First-principles data

## K3Cu3Ta2S8 (space group C2/c, #15)
r2SCAN+rVV10 results
cell volume (64 atoms): 1564 Å³
volume per atom: 24.43 Å³

## RbRuBr6 (space group R-3m, #166)
r2SCAN+rVV10 results
cell volume (hexagonal axes): 739.2 Å³
number of formula units Z: 3

## HfMoTi2O8 (space group C222, #21)
DFT-PBEsol results
cell volume: 294.8 Å³
number of atoms in the cell: 24
volume per atom: 12.28 Å³

## Cu6S5 (space group P-3m1, #164)
DFT (r2SCAN) results
cell volume (11 atoms): 177.9 Å³

## SrPtSi3 (space group Fmm2)
DFT (r2SCAN) results
cell volume (20 atoms): 369.9 Å³
volume per atom: 18.50 Å³

## ordered MoS1.5Se0.5 (space group R3m, #160)
GFN1-xTB (tight binding) results
remark: doubtful: it relaxed to a cell whose proportions differ from the given one's by over 8%
cell volume (hexagonal axes): 658.3 Å³
number of atoms in the cell: 36

## ordered Sn0.2Si0.8C (space group P3m1, #156)
GFN1-xTB (tight binding) results
cell volume (10 atoms): 116.5 Å³

## SrPbPI (space group R3m, #160)
rev-vdW-DF2 results
cell volume (hexagonal axes, 12 atoms): 397.0 Å³